Crystal  Symmetry  Functional  Remark  Result
Cr$_{6}$AgSe$_{8}$  R$\bar{3}$  r²SCAN  -  unit cell volume (hexagonal axes, Z = 3) 824.8 Å³
Ba$_{4}$NiTaO$_{8}$  Cmmm  PBEsol  -  unit cell volume 421.5 Å³; number of atoms in the cell 28; volume per atom 15.05 Å³
β-Zr  -  MACE-MPA-0 (machine-learned potential)  -  unit cell volume (2 atoms) 46.64 Å³
GaAlBN$_{3}$  Imm2  HSE06  -  unit cell volume 108.4 Å³; number of atoms in the cell 12
greenockite (CdS)  -  MACE-MPA-0 (machine-learned potential)  -  unit cell volume (4 atoms) 105.3 Å³
Hf$_{7}$NbIn$_{4}$  Cm  PBEsol  doubtful: it relaxed to a cell whose proportions differ from the given one's by over 8%  unit cell volume 498.8 Å³; number of atoms in the cell 24
SrSi6N8  Imm2  PBEsol  -  unit cell volume (Z = 2) 353.1 Å³
TiSiN$_{2}$O  Cc  PBE  -  unit cell volume (20 atoms) 287.6 Å³
MnCo$_{6}$Ga$_{6}$  Immm  PBEsol  -  unit cell volume 332.0 Å³; number of atoms in the cell 26; volume per atom 12.77 Å³
cubic K$_{3}$Bi  Fm$\bar{3}$m  PBEsol  -  unit cell volume (Z = 4) 621.6 Å³
Hf$_{2}$VRu$_{3}$  P$\bar{3}$m1  r²SCAN  -  unit cell volume 94.74 Å³; number of formula units Z 1
U$_{2}$Pt$_{2}$In  P4/mbm  PBEsol  not the ground state  unit cell volume 211.4 Å³; number of atoms in the cell 10; volume per atom 21.14 Å³
Ti$_{3}$Ta$_{2}$Ge$_{3}$  P6$_{3}$/mcm  r²SCAN  -  unit cell volume (16 atoms) 266.7 Å³
YAg$_{4}$Al$_{2}$  I4/mmm  r²SCAN  -  unit cell volume (Z = 2) 255.8 Å³
Mn$_{2}$Mo$_{3}$O$_{8}$  R3m  r2SCAN+U  -  unit cell volume (hexagonal axes, Z = 3) 464.9 Å³
NiHfO$_{3}$  R$\bar{3}$  r2SCAN+U  -  unit cell volume (hexagonal axes) 339.3 Å³; number of formula units Z 6